{"formula": "K3Ca(AsO4)2", "sg": "C2/m", "xc": "r²SCAN", "net spin moment [μB per atom]": 0.07}
{"formula": "BiAgNa₂", "sg": "Cmcm", "xc": "r2SCAN+rVV10 shifted to the HSE06 gap", "n (E ∥ a, λ = 589 nm)": 4.01, "refractive index n along [010] at λ = 589 nm": 4.96, "refractive index n_c at 589 nm": 3.68}
{"formula": "SnCrTe₃", "sg": "P2₁/m", "xc": "r2SCAN+rVV10", "second-order elastic constant C44 [GPa]": 6.8, "second-order elastic constant C55 [GPa]": 10.7, "second-order elastic constant C66 [GPa]": 23.7, "second-order elastic constant C15 [GPa]": 1.4, "second-order elastic constant C25 [GPa]": 0.6, "second-order elastic constant C35 [GPa]": 1.0}
{"formula": "TaCrMn₂O₆", "sg": "R3", "case": "at 300 kelvin", "xc": "r2SCAN+U", "percentage ratio of third-order to harmonic forces under classical thermal sampling": 15, "percent 4-phonon contribution to τ⁻¹ of heat-carrying phonons": 8, "coherence contribution to lattice thermal conductivity in percent": 6}
{"formula": "WTiN₂", "sg": "P3m1", "case": "neutral v(Ti) defect (site 2 of 2), 32 atoms per supercell", "xc": "r²SCAN", "electronic DOS in a window of about ±0.4 eV centered on the Fermi energy [states/eV per atom]": 0.469}
{"formula": "In2Al2SbAs3", "sg": "P-4m2", "case": "-1.5% uniaxial strain along [001]", "xc": "LDA", "remark": "without LO-TO splitting", "highest phonon wavenumber at q = 0 (without LO–TO splitting) [cm⁻¹]": 352}
{"formula": "magnesium orthoborate", "sg": "Pnnm", "case": "v(Mg) defect, on the 2a site, fractional coordinates 0, 0, 0", "xc": "r2SCAN with HSE06 band edges", "zero-phonon line for electron capture in charge state -1 [eV]": 4.35, "lattice relaxation energy for electron capture by the -1 charge state [eV]": 1.17, "avg. phonon energy (e⁻ capture at q = -1) [meV]": 92, "lower-bound estimate of the Huang–Rhys parameter S for electron trapping in charge state -1": 12.7, "classical barrier for nonradiative electron capture in the -1 charge state [eV]": 2.16, "luminescence band maximum for radiative capture of an electron by the defect with charge -1 [eV]": 3.18}
{"formula": "HfAsO₄F", "sg": "C2/m", "case": "holes", "xc": "r2SCAN + spin-orbit coupling", "remark": "The holes are so heavy that they may hop rather than move in bands, which the calculation assumes", "Seebeck coefficient at 600 K and a carrier concentration of 1e+18 cm⁻³ [uV/K]": 836, "Seebeck coefficient at 600 K and a carrier concentration of 1e+19 cm⁻³ [uV/K]": 638, "Seebeck coefficient at 600 K and a carrier concentration of 1e+20 cm⁻³ [uV/K]": 439, "Seebeck coefficient at 600 K and a carrier concentration of 1e+21 cm⁻³ [uV/K]": 239}
{"formula": "ZrCaGeO₅", "sg": "P1̄", "xc": "r²SCAN", "average frequency weighted by the Ca partial VDOS [cm⁻¹]": 192, "average frequency weighted by the Zr partial VDOS [cm⁻¹]": 224, "average frequency weighted by the Ge partial VDOS [cm⁻¹]": 301, "average frequency weighted by the O partial VDOS [cm⁻¹]": 441}
{"formula": "InZn₄Ba₂Ge₃", "sg": "P4̄m2", "xc": "r²SCAN", "volume-normalised absorption cross-section of a small spherical particle in water over 400–700 nm [μm²/μm³]": 12, "volume-normalised absorption cross-section of a small spherical particle in water over 700–1350 nm [μm²/μm³]": 6.9}
{"formula": "SnAu₃Ba₂Sb₄", "sg": "P4̄m2", "case": "121Sb Mössbauer spectrum", "xc": "r2SCAN+rVV10", "⟨δ⟩ relative to InSb [mm/s]": -0.84}
{"formula": "Al₂PtLi", "sg": "Fm3̄m", "xc": "HSE06", "calculated E_g [eV]": 0.00}